{"formula": "trigonal Sc₂Pd₃In", "sg": "No. 164", "xc": "r²SCAN", "permittivity at 633 nm (ε1)": -4.2, "permittivity at 633 nm (ε2)": 5.8}
{"formula": "tetragonal Sc₂Ni₅AlB₂", "sg": "No. 127", "xc": "r²SCAN", "permittivity at 633 nm (ε1)": 0.24, "permittivity at 633 nm (ε2)": 11}
{"formula": "tetragonal Mg₃Rh₅B₂", "sg": "No. 127", "xc": "r²SCAN", "permittivity at 633 nm (ε1)": -1.8, "permittivity at 633 nm (ε2)": 14}
{"formula": "rhombohedral CaMg₃Bi₃", "sg": "No. 148", "xc": "r2SCAN+rVV10", "permittivity at 633 nm (ε1)": 6.5, "permittivity at 633 nm (ε2)": 1.4}
{"formula": "orthorhombic Y₃AlC₃", "sg": "No. 51", "xc": "r2SCAN+rVV10", "permittivity at 633 nm (ε1)": 3.0, "permittivity at 633 nm (ε2)": 11}
{"formula": "BaMgAu2", "sg": "R-3m", "xc": "r²SCAN", "permittivity at 633 nm (ε1)": -4.8, "permittivity at 633 nm (ε2)": 11}
{"formula": "tetragonal TiAs₂", "sg": "No. 140", "xc": "r²SCAN", "permittivity at 633 nm (ε1)": 19, "permittivity at 633 nm (ε2)": 28}
{"formula": "hexagonal HfTaB₄", "sg": "No. 191", "xc": "r²SCAN", "permittivity at 633 nm (ε1)": -7.3, "permittivity at 633 nm (ε2)": 16}
{"formula": "Mg3Ru2Ga3", "sg": "P-62m", "xc": "r²SCAN", "permittivity at 633 nm (ε1)": -2.0, "permittivity at 633 nm (ε2)": 16}
{"formula": "BaZnSn", "sg": "P63/mmc", "xc": "r²SCAN", "permittivity at 633 nm (ε1)": -2.6, "permittivity at 633 nm (ε2)": 14}
{"formula": "tetragonal Rh₅Zn₄Sn", "sg": "No. 123", "xc": "r²SCAN", "permittivity at 633 nm (ε1)": -1.9, "permittivity at 633 nm (ε2)": 17}
{"formula": "monoclinic Mo₂Rh₆Pt", "sg": "No. 12", "xc": "r²SCAN", "permittivity at 633 nm (ε1)": -13, "permittivity at 633 nm (ε2)": 51}